DFT results

At the r²SCAN level, Ba₈In₂Si (C2/m) shows a bulk modulus B0 of 16 GPa.

At the r²SCAN level, SrAl₄O₇ (Pmn2₁) shows a bulk modulus B0 of 44 GPa.

According to r²SCAN, magnetoplumbite-type SrGa₁₂O₁₉ has a bulk modulus B0 of 197 GPa.

According to r²SCAN, V₅MnSi₂ (P4̄m2) has a bulk modulus B0 of 177 GPa.